Computed values

| Formula | Symmetry | Case | Method | Remark | Result |
|---|---|---|---|---|---|
| V-phase Sc2AlSi2 | - | - | SG4 | doubtful | density of electronic states g(E) within roughly 0.2 eV on either side of the Fermi level 0.329 states/eV per atom |
| Ni4ZnSb | C2/m | - | optB86b-vdW | - | density of electronic states g(E) within roughly 0.2 eV on either side of the Fermi level 0.660 states/eV per atom |
| SrAgP | P-6m2 | lattice parameters set to SrPdP values | rSCAN | - | density of electronic states g(E) within roughly 0.2 eV on either side of the Fermi level 0.290 states/eV per atom; average vF 3.958 10⁵ m/s |
| Pr2Fe3CuB4 | C222 | - | GGA-PBEsol | - | density of electronic states g(E) within roughly 0.2 eV on either side of the Fermi level 1.438 states/eV per atom; spin polarisation in the vicinity of the Fermi level 61.73 %; maximum atom-resolved spin moment 1.791 μ_B; G_VRH 80.40 GPa; Young's modulus (Voigt–Reuss–Hill average) 196.2 GPa; Poisson's ratio from the Hill-averaged bulk and shear moduli 0.220 |
| Pt2Cu2Al | R-3m | - | HISS | - | density of electronic states g(E) within roughly 0.2 eV on either side of the Fermi level 0.405 states/eV per atom |
| Au5Sn | R32 | at 20 GPa | LDA (VWN) | - | density of electronic states g(E) within roughly 0.2 eV on either side of the Fermi level 0.249 states/eV per atom |
| Nb7Ge | I4/mmm | -1.5% axial strain in the [110] direction | GGA-PBEsol | - | density of electronic states g(E) within roughly 0.2 eV on either side of the Fermi level 1.102 states/eV per atom; strain energy Es 1.513 meV per atom; uniaxial stress (+ tensile, − compressive) -1.685 GPa |
| AuPd2 | Immm | - | r²SCAN | - | density of electronic states g(E) within roughly 0.2 eV on either side of the Fermi level 1.403 states/eV per atom; average vF 2.757 10⁵ m/s; G_VRH 35.10 GPa; Young's modulus (Voigt–Reuss–Hill average) 98.68 GPa; Poisson's ratio from the Hill-averaged bulk and shear moduli 0.406; isotropic aggregate VP 3.927 km s⁻¹ |
| SrAg4In | F-43m | - | rev-vdW-DF2 | - | density of electronic states g(E) within roughly 0.2 eV on either side of the Fermi level 0.459 states/eV per atom |
| PtCu2Al | P4/mmm | - | MS2 | - | density of electronic states g(E) within roughly 0.2 eV on either side of the Fermi level 0.392 states/eV per atom; average vF 6.530 10⁵ m/s |
| HfSn2Se6 | R-3 | +2.4% axial strain in the [11-20] direction | rev-vdW-DF2 | - | density of electronic states g(E) within roughly 0.2 eV on either side of the Fermi level 0.306 states/eV per atom; strain energy Es 3.541 meV per atom; uniaxial stress (+ tensile, − compressive) 1.603 GPa |
| CdMoN2 | P63mc | -1.5% uniaxial strain along [0001] | r²SCAN | - | density of electronic states g(E) within roughly 0.2 eV on either side of the Fermi level 0.126 states/eV per atom; uniaxial stress (+ tensile, − compressive) -6.455 GPa |